Calculated properties

crystal	symmetry	functional	result
ScZr3Pd4	I4/mmm	r²SCAN	N_3d(EF) of Sc in states/(eV·Sc atom) 0.58; N_4d(EF) of Zr in states/(eV·Zr atom) 1.25; N_4d(EF) of Pd in states/(eV·Pd atom) 0.25
tetragonal ordered Ta₀.₅Nb₂.₅Mo₂	#123	r²SCAN	N_5d(EF) of Ta in states/(eV·Ta atom) 0.88; N_4d(EF) of Nb in states/(eV·Nb atom) 0.56; N_4d(EF) of Mo in states/(eV·Mo atom) 0.63
monoclinic Ba₈Pd₂PtIn	#10	r²SCAN	N_5d(EF) of Ba in states/(eV·Ba atom) 0.50; N_4d(EF) of Pd in states/(eV·Pd atom) 0.030; N_5d(EF) of Pt in states/(eV·Pt atom) 0.035; N_5s(EF) of In in states/(eV·In atom) 0.034; N_5p(EF) of In in states/(eV·In atom) 1.07
trigonal TaV₃Ga₂C₂	#156	r²SCAN	N_5d(EF) of Ta in states/(eV·Ta atom) 0.48; N_3d(EF) of V in states/(eV·V atom) 1.06; N_4s(EF) of Ga in states/(eV·Ga atom) 0.004; N_4p(EF) of Ga in states/(eV·Ga atom) 0.15; N_2p(EF) of C in states/(eV·C atom) 0.053
hexagonal LaNi₂Ge	#194	r²SCAN	N_5d(EF) of La in states/(eV·La atom) 0.69; N_4f(EF) of La in states/(eV·La atom) 0.059; N_3d(EF) of Ni in states/(eV·Ni atom) 0.56; N_4s(EF) of Ge in states/(eV·Ge atom) 0.020; N_4p(EF) of Ge in states/(eV·Ge atom) 0.38
tetragonal ordered Zr₀.₇₅Ti₀.₂₅Rh	#123	r²SCAN	N_4d(EF) of Zr in states/(eV·Zr atom) 1.59; N_3d(EF) of Ti in states/(eV·Ti atom) 1.18; N_4d(EF) of Rh in states/(eV·Rh atom) 0.66
rhombohedral MgTi₂Fe₈Ga	#160	r²SCAN	N_3d(EF) of Ti in states/(eV·Ti atom) 0.48; N_3d(EF) of Fe in states/(eV·Fe atom) 0.60; N_4s(EF) of Ga in states/(eV·Ga atom) 0.019; N_4p(EF) of Ga in states/(eV·Ga atom) 0.20
Chevrel phase CeMo₆S₈	-	r²SCAN	N_5d(EF) of Ce in states/(eV·Ce atom) 0.12; N_4f(EF) of Ce in states/(eV·Ce atom) 0.59; N_4d(EF) of Mo in states/(eV·Mo atom) 0.63; N_3p(EF) of S in states/(eV·S atom) 0.17